Zr₆FeZn₂ (space group P6̄2m)
functional: r2SCAN
mean Bader atomic volume of zirconium: 18.7 Å3
mean Bader atomic volume of iron: 20.5 Å3
mean Bader atomic volume of zinc: 22.7 Å3

Ta4Rh5Sb5 (space group I-4)
functional: r2SCAN
mean Bader atomic volume of tantalum: 15.4 Å3
mean Bader atomic volume of rhodium: 20.9 Å3
mean Bader atomic volume of antimony: 24.6 Å3

Tl₃Sc₃HfS₈ (space group R3̄m)
functional: r2SCAN
mean Bader atomic volume of thallium: 29.4 Å3
mean Bader atomic volume of scandium: 10.1 Å3
mean Bader atomic volume of hafnium: 12.3 Å3
mean Bader atomic volume of sulfur: 28.6 Å3

γ-AlH₃
functional: r2SCAN
mean Bader atomic volume of aluminum: 4.6 Å3
mean Bader atomic volume of hydrogen: 11.1 Å3